Computed values

GaZnCu (Pnma)
functional: DFT (r2SCAN)
cell volume (12 atoms): 179.4 Å³
volume per atom: 14.95 Å³

TaNb₂ (C2/m)
functional: DFT (LDA)
cell volume: 103.0 Å³
number of atoms in the cell: 6

Al₂AuMg₂₈CuO₃₂ (Cmmm)
functional: r2SCANh
cell volume (Z = 2): 1201 Å³

ZrAgCsTe₃ (Cmcm)
functional: DFT-PBE
cell volume (24 atoms): 832.6 Å³

omega-phase Nb
functional: r2SCAN+SOC
cell volume: 55.09 Å³
number of atoms in the cell: 3
volume per atom: 18.36 Å³

SnMgNa₂Se₄ (I4̄)
functional: DFT (r2SCAN)
cell volume (Z = 2): 471.0 Å³
volume per atom: 29.44 Å³

AlLiSi₂O₆ (C2/c)
functional: r2SCAN+D4
cell volume (Z = 4): 386.4 Å³

AlN
functional: r2SCAN+D3(BJ)
cell volume: 41.41 Å³
number of formula units Z: 2
volume per atom: 10.35 Å³